First-principles data

Fe1 Ta1 Zr1 in Imma, orthorhombic by r2SCAN meta-GGA → 44 component of the elastic stiffness tensor in Voigt notation 77.9 GPa, 55 component of the elastic stiffness tensor in Voigt notation 43.9 GPa, 66 component of the elastic stiffness tensor in Voigt notation 71.7 GPa
Cs2PbThS4 in P2/m by r2SCAN+rVV10 → 46 component of the elastic stiffness tensor in Voigt notation 9.5 GPa
Mn1 Na2 O2 in C2/c, monoclinic by r2SCAN+U → 46 component of the elastic stiffness tensor in Voigt notation 7.3 GPa
Ba2 O10 P2 U1 in P-1, triclinic by r2SCAN meta-GGA → 11 component of the elastic stiffness tensor in Voigt notation 100 GPa, 12 component of the elastic stiffness tensor in Voigt notation 33.3 GPa, 13 component of the elastic stiffness tensor in Voigt notation 50.4 GPa, 22 component of the elastic stiffness tensor in Voigt notation 54.8 GPa, 23 component of the elastic stiffness tensor in Voigt notation 41.1 GPa, 33 component of the elastic stiffness tensor in Voigt notation 85.6 GPa
Ga1 Ir2 Ti1 in I4/mmm, tetragonal by r2SCAN meta-GGA → 11 component of the elastic stiffness tensor in Voigt notation 370 GPa, 12 component of the elastic stiffness tensor in Voigt notation 201 GPa, 13 component of the elastic stiffness tensor in Voigt notation 188 GPa, 33 component of the elastic stiffness tensor in Voigt notation 376 GPa, 44 component of the elastic stiffness tensor in Voigt notation 120 GPa, 66 component of the elastic stiffness tensor in Voigt notation 183 GPa
Y2NiRhAl4 in Amm2 by r2SCAN meta-GGA → 44 component of the elastic stiffness tensor in Voigt notation 41.5 GPa, 55 component of the elastic stiffness tensor in Voigt notation 59.7 GPa, 66 component of the elastic stiffness tensor in Voigt notation 96.3 GPa
Cr1 S3 Si1 in R-3, rhombohedral by r2SCAN+rVV10 → 11 component of the elastic stiffness tensor in Voigt notation 160 GPa, 12 component of the elastic stiffness tensor in Voigt notation 37.1 GPa, 13 component of the elastic stiffness tensor in Voigt notation 12.5 GPa, 33 component of the elastic stiffness tensor in Voigt notation 37.6 GPa, 44 component of the elastic stiffness tensor in Voigt notation 9.2 GPa, 14 component of the elastic stiffness tensor in Voigt notation 0.0 GPa
Ca2Pt6P in C2/m by r2SCAN meta-GGA → 44 component of the elastic stiffness tensor in Voigt notation 29.5 GPa, 55 component of the elastic stiffness tensor in Voigt notation 45.0 GPa, 66 component of the elastic stiffness tensor in Voigt notation 76.6 GPa, 15 component of the elastic stiffness tensor in Voigt notation 8.8 GPa, 25 component of the elastic stiffness tensor in Voigt notation 0.4 GPa, 35 component of the elastic stiffness tensor in Voigt notation 10.1 GPa
C6H7NS in Pc by r2SCAN+rVV10 → 46 component of the elastic stiffness tensor in Voigt notation 1.0 GPa
Al2 Ni4 Y3 in C2/m, monoclinic by r2SCAN meta-GGA → 11 component of the elastic stiffness tensor in Voigt notation 129 GPa, 12 component of the elastic stiffness tensor in Voigt notation 73.8 GPa, 13 component of the elastic stiffness tensor in Voigt notation 75.9 GPa, 22 component of the elastic stiffness tensor in Voigt notation 168 GPa, 23 component of the elastic stiffness tensor in Voigt notation 83.2 GPa, 33 component of the elastic stiffness tensor in Voigt notation 149 GPa
SrYAgSe3 in Cmcm by r2SCAN+rVV10 → 44 component of the elastic stiffness tensor in Voigt notation 3.0 GPa, 55 component of the elastic stiffness tensor in Voigt notation 27.7 GPa, 66 component of the elastic stiffness tensor in Voigt notation 37.9 GPa
Ti1 Zn5 Zr4 in P4/mmm, tetragonal by r2SCAN meta-GGA → 11 component of the elastic stiffness tensor in Voigt notation 149 GPa, 12 component of the elastic stiffness tensor in Voigt notation 93.1 GPa, 13 component of the elastic stiffness tensor in Voigt notation 96.7 GPa, 33 component of the elastic stiffness tensor in Voigt notation 154 GPa, 44 component of the elastic stiffness tensor in Voigt notation 81.0 GPa, 66 component of the elastic stiffness tensor in Voigt notation 84.2 GPa
S2 Sc2 Se1 in Immm, orthorhombic by r2SCAN meta-GGA → 11 component of the elastic stiffness tensor in Voigt notation 134 GPa, 12 component of the elastic stiffness tensor in Voigt notation 31.2 GPa, 13 component of the elastic stiffness tensor in Voigt notation 29.5 GPa, 22 component of the elastic stiffness tensor in Voigt notation 167 GPa, 23 component of the elastic stiffness tensor in Voigt notation 33.0 GPa, 33 component of the elastic stiffness tensor in Voigt notation 81.0 GPa
Ca1 La6 Mg5 in Cmmm, orthorhombic by r2SCAN meta-GGA → 44 component of the elastic stiffness tensor in Voigt notation 33.0 GPa, 55 component of the elastic stiffness tensor in Voigt notation 33.8 GPa, 66 component of the elastic stiffness tensor in Voigt notation 7.4 GPa
Cu1 Hg1 I1 S1 in Pna21, orthorhombic by r2SCAN+rVV10 and r2SCAN → 11 component of the elastic stiffness tensor in Voigt notation 63.3 GPa, 12 component of the elastic stiffness tensor in Voigt notation 35.0 GPa, 13 component of the elastic stiffness tensor in Voigt notation 27.3 GPa, 22 component of the elastic stiffness tensor in Voigt notation 53.2 GPa, 23 component of the elastic stiffness tensor in Voigt notation 28.5 GPa, 33 component of the elastic stiffness tensor in Voigt notation 69.0 GPa
Hg1 O7 P2 Pd1 in C2/c, monoclinic by r2SCAN meta-GGA → 46 component of the elastic stiffness tensor in Voigt notation 13.4 GPa